1. C14H28MnN6O4S2 [No. 2]: r2SCAN+rVV10 volume of the conventional unit cell 515.9 Å³, number of formula units Z 1
2. NbWS5 [No. 11]: r2SCAN+rVV10 cell volume V (Z = 2) 269.0 Å³, volume per atom 19.21 Å³
3. La4PtSe3 [Cmmm]: PBEsol unit cell volume 437.1 Å³, number of atoms in the cell 16
4. Sr2Cu3Sn5 [No. 72]: r2SCAN conventional cell volume 948.8 Å³, number of formula units Z 4
5. IrTe2 [P-3m1]: LDA cell volume (Z = 1) 70.61 Å³
6. HfZrVN2 [No. 160]: HSE06 unit-cell volume (hexagonal axes) 186.8 Å³, number of atoms in the cell 15
7. Pb2MnI6 [No. 162]: r2SCAN+rVV10 volume of the conventional unit cell (Z = 1) 359.3 Å³, volume per atom 39.92 Å³
8. Fe5Al3Ge2 [Cmcm]: r2SCAN unit cell volume (40 atoms) 546.0 Å³